Calculated properties

r²SCAN predicts that HfCoNiGa [Imm2] (remark: doubtful: a missing or small moment may come from starting with too little spin, or none) has a D_calc of 11.27 g/cm³, a mean nearest-neighbour distance of 2.596 Å and a mean bond length at the Ga site for 8-fold coordination of 2.597 Å.
r2SCAN + SOC gives C13H13N3O6 [P-1, no. 2] a r2SCAN gap with SOC of 2.68 eV.
PET-OMAD-S (machine-learned potential) gives Ag2CaGe [Fm-3m] a lowest Γ-point phonon frequency excluding acoustic modes (imaginary reported as negative) of 70.34 cm^-1.
r²SCAN gives W2Mo2CH2 [Pbam, no. 55] a bulk modulus K of 309 GPa.
PET-OMAD-S (machine-learned potential) gives AlB2As2Sb [Imm2, no. 44] a lowest Γ-point phonon frequency excluding acoustic modes (imaginary reported as negative) of 90.94 cm^-1.
r2SCAN+U+rVV10 gives UMnTl2Cl8 [P2/m, no. 10] a m(Mn) of 4.38 μB and a m(U) of 1.88 μB.
r²SCAN predicts that AlIrZr [P-62m, no. 189] has an E_f of -1.00 eV/atom.
r2SCAN+rVV10 predicts that Nb2ZrC(041) [Cmmm, no. 65] has a specific surface energy of 2.67 J/m^2.
r²SCAN predicts that AlZnAu6 [P-6m2, no. 187] has a reflectance trough wavelength of 460 nm and a reflectance R(λ_dip) of 41 %.
r²SCAN predicts that Rh9NiMn2 [P4/mmm, no. 123] has an average Bader volume of Mn of 9.8 Å³, an average Bader volume of Ni of 10.3 Å³ and an average Bader volume of Rh of 14.7 Å³.
r²SCAN gives LaScAu4Zn2 [R-3m] an unscreened Drude plasma frequency ħω_p of 4.84 eV, a lowest bare plasma energy over all polarisations of 3.21 eV, a lowest-energy plasmon of 11.63 eV, a localized surface plasmon resonance quality factor −ε1/ε2 at 633 nm of 0.70, an αs (opaque sample) of 33 % and a visible transmittance T_vis at a film thickness of 10 nm of 35 %.
r²SCAN gives Hf3C2Cl2 [R-3m, no. 166] (spin polarization neglected) a D_calc of 8.96 g/cm³, a cohesive energy of 6.79 eV/atom and a DOS(EF) of 0.186 per eV per atom.